Pt5Ni5La2 in Pmmm, orthorhombic was studied in r2SCAN, where its net magnetic moment per f.u. equals 3.35 μ_B.
NiFeB2 in Amm2, orthorhombic was studied in PBEsol (remark: other calculations of this phase find no net moment), where its net moment equals 0.90 μB/formula unit.
Within r2SCAN+rVV10, PbSi2O6 in P-31m, trigonal is found to have a total magnetic moment of 0.00 μB per formula unit.
Al2Ca3As4 in C2/c, monoclinic was studied in PBEsol, where its magnetic moment per formula unit equals 0.00 μB.
Within r2SCAN+rVV10, rubidium germanium bromide (RbGeBr3) in Pna21, orthorhombic is found to have a net moment of 0.00 μB/formula unit.
HfEr2S5 in Pbam, orthorhombic was studied in r2SCAN+rVV10 (remark: 4f moments left out), where its net magnetic moment equals 0.00 μB/formula unit.
Within r2SCAN, MgCu2-type Fe2Zr is found to have a magnetic moment of 3.38 μB/formula unit.
Within r2SCAN+rVV10, C20H30MnN16O4S2 in P-1, triclinic is found to have a total spin moment per formula unit of 5.00 μB.
Within HSE06, Lu2MnCo2 in Immm (remark: doubtful: it relaxed to a cell whose proportions differ from the given one's by over 8%; other calculations of this phase find no net moment) is found to have a total spin moment per formula unit of 6.74 μB.
Within r2SCAN+U+rVV10, VSnTlCl6 in P312, trigonal is found to have a net moment of 2.00 μB/formula unit.
Within r2SCAN+rVV10, UY3K4Te8 in R-3m, rhombohedral is found to have a net magnetic moment of 3.00 μB/formula unit.
Pt2PbO4 in P-1, triclinic was studied in r2SCAN, where its net magnetic moment equals 0.00 μB per formula unit.
Within r2SCAN+rVV10, Ag2TiNbS4 in P21/m is found to have a magnetic moment of 0.00 μB per formula unit.
Within r2SCANh, Cu5Y18NaSi6S42 in R3, rhombohedral is found to have a total magnetic moment per formula unit of 0.00 μB.
Within r2SCAN+U, PdMnTeO6 in P-31c, trigonal is found to have a total spin moment per formula unit of 0.00 μB.
VLaNO in P4/mmm, tetragonal was studied in r2SCAN, where its net magnetic moment equals 0.00 μB/formula unit.